DFT results

[r2SCAN+rVV10] Pd2Se3 in Pmmn: magnetic moment = 0.00 μB per formula unit